Calculated properties

Q: What does r2SCAN meta-GGA give for Ca3PtAl3Si2 (P-62m, hexagonal)?
A: The unscreened Drude ħω_p is 3.31 eV, the lowest of the three principal unscreened plasma energies is 2.83 eV, the lowest plasmon frequency is 14.07 eV, the total solar absorptance of an opaque surface is 50 %, the daylight transmission at 10 nm thickness is 22 % and the bandwidth of hyperbolic dispersion is 0.00 eV.

Task: estimate the r2SCAN meta-GGA result for CaTaNbIr2 (I-4m2, tetragonal).
Answer: unscreened Drude ħω_p 3.67 eV, lowest plasmon frequency 14.48 eV, total solar absorptance of an opaque surface 51 %, daylight transmission at 10 nm thickness 33 %, bandwidth of hyperbolic dispersion 0.00 eV and average imaginary part of the interband relative permittivity (800–2500 nm) 28

Q: What does r2SCAN meta-GGA give for Ba2Mg5In5 (Pmmm, orthorhombic)?
A: The unscreened Drude ħω_p is 4.33 eV, the lowest of the three principal unscreened plasma energies is 3.97 eV, the lowest plasmon frequency is 10.04 eV, the plasmonic quality factor −ε1/ε2 at 633 nm is 0.60, the total solar absorptance of an opaque surface is 32 % and the daylight transmission at 10 nm thickness is 25 %.

Task: estimate the r2SCAN meta-GGA result for Hf4GaBi (I422, tetragonal).
Answer: unscreened Drude ħω_p 3.20 eV, lowest of the three principal unscreened plasma energies 2.56 eV, lowest plasmon frequency 15.45 eV, total solar absorptance of an opaque surface 48 %, daylight transmission at 10 nm thickness 27 % and bandwidth of hyperbolic dispersion 0.00 eV

Task: estimate the r2SCAN meta-GGA result for Ba2PdZn6 (P-3m1, trigonal).
Answer: unscreened Drude ħω_p 4.30 eV, lowest of the three principal unscreened plasma energies 4.14 eV, lowest plasmon frequency 10.10 eV, plasmonic quality factor −ε1/ε2 at 633 nm 0.70, total solar absorptance of an opaque surface 33 % and daylight transmission at 10 nm thickness 32 %

Q: What does r2SCAN meta-GGA give for CaAgAu2Al2 (P-3m1, trigonal)?
A: The unscreened Drude ħω_p is 6.07 eV, the lowest of the three principal unscreened plasma energies is 4.16 eV, the lowest plasmon frequency is 7.89 eV, the plasmonic quality factor −ε1/ε2 at 633 nm is 0.42, the total solar absorptance of an opaque surface is 31 % and the daylight transmission at 10 nm thickness is 31 %.

Task: estimate the r2SCAN meta-GGA result for SrMg22Zn6 (Fm-3m, cubic).
Answer: unscreened Drude ħω_p 4.72 eV, lowest plasmon frequency 10.94 eV, plasmonic quality factor −ε1/ε2 at 633 nm 1.4, total solar absorptance of an opaque surface 18 %, daylight transmission at 10 nm thickness 22 % and average imaginary part of the interband relative permittivity (800–2500 nm) 56

Task: estimate the r2SCAN meta-GGA result for YPd4As2 (Cmmm, orthorhombic).
Answer: unscreened Drude ħω_p 4.54 eV, lowest of the three principal unscreened plasma energies 4.44 eV, lowest plasmon frequency 13.60 eV, plasmonic quality factor −ε1/ε2 at 633 nm 0.08, total solar absorptance of an opaque surface 42 % and daylight transmission at 10 nm thickness 29 %

Task: estimate the r2SCAN meta-GGA result for Zr3Cu4Zn2 (P-3m1, trigonal).
Answer: unscreened Drude ħω_p 2.90 eV, lowest of the three principal unscreened plasma energies 2.78 eV, lowest plasmon frequency 14.45 eV, plasmonic quality factor −ε1/ε2 at 633 nm 0.08, total solar absorptance of an opaque surface 44 % and daylight transmission at 10 nm thickness 29 %

Task: estimate the r2SCAN+rVV10 result for Y3GeTe2 (C2/c, monoclinic).
Answer: unscreened Drude ħω_p 3.58 eV, lowest of the three principal unscreened plasma energies 3.31 eV, lowest plasmon frequency 1.09 eV, transparency bandwidth above the plasmon resonance 0.00 eV, total solar absorptance of an opaque surface 63 % and daylight transmission at 10 nm thickness 44 %

Task: estimate the r2SCAN meta-GGA result for SmAsSe (P4/nmm, tetragonal).
Answer: unscreened Drude ħω_p 4.94 eV, lowest of the three principal unscreened plasma energies 0.60 eV, lowest plasmon frequency 17.57 eV, plasmonic quality factor −ε1/ε2 at 633 nm 0.18 and total solar absorptance of an opaque surface 47 %

Task: estimate the r2SCAN+rVV10 result for Sc4MgSb5 (Immm, orthorhombic).
Answer: unscreened Drude ħω_p 2.57 eV, lowest of the three principal unscreened plasma energies 1.94 eV, lowest plasmon frequency 15.42 eV, total solar absorptance of an opaque surface 55 %, daylight transmission at 10 nm thickness 28 % and bandwidth of hyperbolic dispersion 0.00 eV

Q: What does r2SCAN meta-GGA give for Y2RhIrZn (Imm2, orthorhombic)?
A: The unscreened Drude ħω_p is 4.11 eV, the lowest of the three principal unscreened plasma energies is 3.45 eV, the lowest plasmon frequency is 12.36 eV, the total solar absorptance of an opaque surface is 46 %, the daylight transmission at 10 nm thickness is 33 % and the bandwidth of hyperbolic dispersion is 0.00 eV.

Q: What does r2SCAN meta-GGA give for Sc3Pt4In4 (Immm, orthorhombic)?
A: The unscreened Drude ħω_p is 3.77 eV, the lowest of the three principal unscreened plasma energies is 2.75 eV, the lowest plasmon frequency is 11.64 eV, the plasmonic quality factor −ε1/ε2 at 633 nm is 0.38, the total solar absorptance of an opaque surface is 38 % and the daylight transmission at 10 nm thickness is 27 %.

Task: estimate the r2SCAN meta-GGA result for BaTaTeO6 (P-31c, trigonal).
Answer: unscreened Drude ħω_p 1.78 eV, lowest of the three principal unscreened plasma energies 0.27 eV, lowest plasmon frequency 0.97 eV, threshold photon energy ħω_ib for interband absorption 2.31 eV, transparency bandwidth above the plasmon resonance 1.34 eV and total solar absorptance of an opaque surface 82 %

Task: estimate the r2SCAN meta-GGA result for MnRuGe (P-62m, hexagonal).
Answer: unscreened Drude ħω_p 2.97 eV, lowest of the three principal unscreened plasma energies 2.31 eV, lowest plasmon frequency 20.11 eV, total solar absorptance of an opaque surface 49 %, daylight transmission at 10 nm thickness 18 % and bandwidth of hyperbolic dispersion 0.00 eV